According to DFT (r2SCAN), orthorhombic CaAg₂GaAl (Imm2) has a distance to the convex hull of 76 meV atom⁻¹, a cohesive energy of 3.12 eV/atom, a density of states at the Fermi energy of 0.51 per eV per atom, a Sommerfeld constant without mass enhancement of 6.05 mJ/(mol K²) and a crystal density of 5.66 g/cm³. According to DFT (r2SCAN), monoclinic Ti₃IrGa₂ (C2/c) has a distance to the convex hull of 73 meV atom⁻¹, a cohesive energy of 5.08 eV/atom, a density of states at the Fermi energy of 0.70 per eV per atom, a Sommerfeld constant without mass enhancement of 9.90 mJ/(mol K²), a crystal density of 8.55 g/cm³ and a formation energy with SOC of -0.607 eV/atom. According to DFT (r2SCAN), monoclinic Y₂W₃Si₄ (P2₁/c) has a distance to the convex hull of 0.0 meV atom⁻¹, a cohesive energy of 6.19 eV/atom, a density of states at the Fermi energy of 0.27 per eV per atom, a Sommerfeld constant without mass enhancement of 5.67 mJ/(mol K²), a crystal density of 9.32 g/cm³ and a formation energy with SOC of -0.525 eV/atom. At the DFT (r2SCAN) level, rhombohedral La₃Rh₂ (R-3c) shows a distance to the convex hull of 22 meV atom⁻¹, a cohesive energy of 5.21 eV/atom, a density of states at the Fermi energy of 0.52 per eV per atom, a Sommerfeld constant without mass enhancement of 6.10 mJ/(mol K²) and a crystal density of 7.02 g/cm³. According to DFT (r2SCAN), hexagonal BaAl₅ (P6/mmm) has a distance to the convex hull of 76 meV atom⁻¹, a cohesive energy of 3.49 eV/atom, a density of states at the Fermi energy of 0.40 per eV per atom, a Sommerfeld constant without mass enhancement of 5.64 mJ/(mol K²) and a crystal density of 3.46 g/cm³. According to DFT (r2SCAN), tetragonal Ni₇As₂Te (I4/mmm) has a distance to the convex hull of 87 meV atom⁻¹, a cohesive energy of 4.16 eV/atom, a density of states at the Fermi energy of 0.65 per eV per atom, a Sommerfeld constant without mass enhancement of 15.2 mJ/(mol K²), a crystal density of 8.76 g/cm³ and a formation energy with SOC of -0.103 eV/atom. According to DFT (r2SCAN), tetragonal Y₂MgRu₂ (P4/mbm) has a distance to the convex hull of 68 meV atom⁻¹, a cohesive energy of 4.72 eV/atom, a density of states at the Fermi energy of 0.71 per eV per atom, a Sommerfeld constant without mass enhancement of 8.35 mJ/(mol K²) and a crystal density of 6.37 g/cm³. At the DFT (r2SCAN) level, Ti4VFe3 (P4/mmm) shows a distance to the convex hull of 14 meV atom⁻¹, a cohesive energy of 4.84 eV/atom, a density of states at the Fermi energy of 0.53 per eV per atom, a Sommerfeld constant without mass enhancement of 10.00 mJ/(mol K²) and a crystal density of 6.33 g/cm³. At the DFT (r2SCAN) level, Hf3Zr2As2 (C2/m) shows a distance to the convex hull of 95 meV atom⁻¹, a cohesive energy of 5.94 eV/atom, a density of states at the Fermi energy of 0.71 per eV per atom, a Sommerfeld constant without mass enhancement of 11.76 mJ/(mol K²), a crystal density of 10.2 g/cm³ and a formation energy with SOC of -0.768 eV/atom. According to DFT (r2SCAN), monoclinic V₄Cr₂Al₃C₃ (C2/c) has a distance to the convex hull of 58 meV atom⁻¹, a cohesive energy of 5.37 eV/atom, a density of states at the Fermi energy of 0.44 per eV per atom, a Sommerfeld constant without mass enhancement of 12.6 mJ/(mol K²) and a crystal density of 5.04 g/cm³. At the DFT (r2SCAN) level, orthorhombic Sr₂PtAuAl₄ (Amm2) shows a distance to the convex hull of 19 meV atom⁻¹, a cohesive energy of 4.12 eV/atom, a density of states at the Fermi energy of 0.43 per eV per atom, a Sommerfeld constant without mass enhancement of 8.08 mJ/(mol K²), a crystal density of 6.18 g/cm³ and a formation energy with SOC of -0.743 eV/atom. At the DFT (r2SCAN) level, trigonal NbCr₃Ga₂C₂ (P3m1) shows a distance to the convex hull of 37 meV atom⁻¹, a cohesive energy of 4.93 eV/atom, a density of states at the Fermi energy of 0.26 per eV per atom, a Sommerfeld constant without mass enhancement of 4.96 mJ/(mol K²) and a crystal density of 6.79 g/cm³. According to DFT (r2SCAN), tetragonal CaPt₂SnSi (P4/nmm) has a distance to the convex hull of 0.0 meV atom⁻¹, a cohesive energy of 5.20 eV/atom, a density of states at the Fermi energy of 0.40 per eV per atom, a Sommerfeld constant without mass enhancement of 4.75 mJ/(mol K²), a crystal density of 9.80 g/cm³ and a formation energy with SOC of -0.903 eV/atom. According to DFT (r2SCAN), trigonal CaAgAu₂Zn₂ (P-3m1) has a distance to the convex hull of 8 meV atom⁻¹, a cohesive energy of 2.90 eV/atom, a density of states at the Fermi energy of 0.33 per eV per atom, a Sommerfeld constant without mass enhancement of 4.68 mJ/(mol K²), a crystal density of 9.74 g/cm³ and a formation energy with SOC of -0.457 eV/atom. At the DFT (r2SCAN) level, trigonal PdAg₆Zn₁₀ (P-31m) shows a distance to the convex hull of 95 meV atom⁻¹, a cohesive energy of 2.15 eV/atom, a density of states at the Fermi energy of 0.23 per eV per atom, a Sommerfeld constant without mass enhancement of 9.2 mJ/(mol K²) and a crystal density of 8.81 g/cm³. According to DFT (r2SCAN), monoclinic Li₃Sc₂US₆ (C2/m) has a distance to the convex hull of 33 meV atom⁻¹, a cohesive energy of 4.91 eV/atom, a density of states at the Fermi energy of 0.08 per eV per atom, a Sommerfeld constant without mass enhancement of 2.2 mJ/(mol K²), a crystal density of 3.90 g/cm³ and a formation energy with SOC of -1.904 eV/atom.